DFT results

| Compound | Space group | Case | Method | Remark | Result |
|---|---|---|---|---|---|
| Hf2SiGeO8 | C222 | - | GGA-PBEsol | - | Voigt–Reuss–Hill shear modulus 66.21 GPa; Young's modulus (Voigt–Reuss–Hill average) 178.4 GPa; Poisson's ratio (Hill) 0.348; polycrystalline longitudinal sound velocity 6.416 km s⁻¹; isotropic aggregate VS 3.101 km s⁻¹ |
| C7H4ClFO | P2_1/c | - | r²SCAN+rVV10 | - | energy separation ΔE to the next valence band 0.00 eV |
| film of Sn (100) (I4_1/amd) on Sb (0001) (R-3m) | - | - | r²SCAN+rVV10 | - | ideal work of separation 0.514 J m⁻²; shortest nearest-neighbor distance across the interface 3.10 Å; contact potential difference Φ(film) − Φ(substrate) 0.0151 eV |
| GaCa4Sb | Pnma | - | r²SCAN | - | antimony 5p occupation number per atom 5.0; occupied Sb 5p band center relative to the valence band maximum -2.58 eV |
| FeSi-type RuGe | - | - | r²SCAN | - | Vzz(Ru) 11.5 ×10²¹ V/m²; asymmetry parameter of the electric field gradient at Ru 0.00; Ru quadrupolar coupling constant CQ (absolute value) 127 MHz; max. NQR freq. (Ru) 38.2 MHz; Vzz(Ge) -8.74 ×10²¹ V/m²; asymmetry parameter of the electric field gradient at Ge 0.00 |
| Mn2Ag2GeS6 | C2/m | - | r²SCAN | without LO-TO splitting | highest optical phonon frequency at Γ 349 cm⁻¹ |
| Zn2Cu6Pt | C2/m | - | r²SCAN | - | elastic modulus c11 227 GPa; elastic modulus c12 144 GPa; elastic modulus c13 110 GPa; elastic modulus c22 203 GPa; elastic modulus c23 137 GPa; elastic modulus c33 240 GPa |
| KTaO3/BaGe0.5Zr0.5O3 heterojunction, coherently strained to (001)-oriented GdScO3 | - | - | a dielectric-dependent hybrid with spin–orbit coupling | this method failed a lab check: barrier for electrons | conduction band offset Ec(second layer) − Ec(first layer) 2.321 eV |
| Tb3CuSnS7 | P63 | Cu vacancy | HSE | 4f levels left out | transition level (1+/1−) above Ev 0.53 eV; transition level (1+/1−) below Ec 2.03 eV |
| Al2Ag2Se3S | C2 | Se_Al center, in the growth regime where the defect forms most readily | r²SCAN with HSE06 band edges | - | formation energy with the Fermi level at midgap 1.93 eV |
| CoZnCl4 | C222_1 | - | r²SCAN+U+rVV10 | - | total magnetic moment per atom 0.00 Bohr magnetons per atom |
| Mg2CdO3 | P-3m1 | - | HSE | - | theoretical band gap 3.70 eV |
| RhPb2F7 | P2_1/c | - | r²SCAN | - | G-modulus 19.0 GPa; Young's modulus of elasticity 51.4 GPa; Poisson ratio 0.35; density ρ 7.40 g/cc; bulk modulus −V(∂P/∂V) 57.8 GPa; AU 0.98 |
| CdNb8 | I4/mmm | - | SevenNet-0 (machine-learned potential) | - | E_form 0.09 eV/atom |
| InAu10Ca | Pmmm | - | r²SCAN | - | Vzz(Ca) 2.08 ×10²¹ V/m²; asymmetry parameter of the electric field gradient at Ca 0.42; Ca quadrupolar coupling constant CQ (absolute value) 2.06 MHz; max. NQR freq. (Ca) 0.433 MHz; Vzz(In) 14.0 ×10²¹ V/m²; asymmetry parameter of the electric field gradient at In 0.31 |
| film of PtSn (10-10) (P6_3/mmc) on CaO (100) (Fm-3m) | - | - | r²SCAN+rVV10 | this method failed a lab check: work of separation | ideal work of separation 0.740 J m⁻² |